First-principles data

V2CuGa in P4/mmm / r2SCAN / plasma frequency: 3.93 eV / Fermi-surface rms average of vF: 4.33 ×10⁵ m/s / electrical resistivity times electron MFP: 14.9 ×10⁻¹⁶ Ω m² / smallest intraband plasma frequency: 3.36 eV / ħω_p (max): 4.18 eV / ρλ product along the best axis: 13.1 ×10⁻¹⁶ Ω m²
orthorhombic Ag3GeSr4 in Pmm2, no. 25 / r2SCAN / plasma frequency: 2.56 eV / Fermi-surface rms average of vF: 3.48 ×10⁵ m/s / electrical resistivity times electron MFP: 29.5 ×10⁻¹⁶ Ω m² / smallest intraband plasma frequency: 2.04 eV / ħω_p (max): 2.83 eV / ρλ product along the best axis: 25.2 ×10⁻¹⁶ Ω m²